DFT results

r²SCAN with HSE06's shift predicts that amorphous As27Ge18Se55 (remark: a learned potential made the glass) has a refractive index at 1550 nm of 2.757.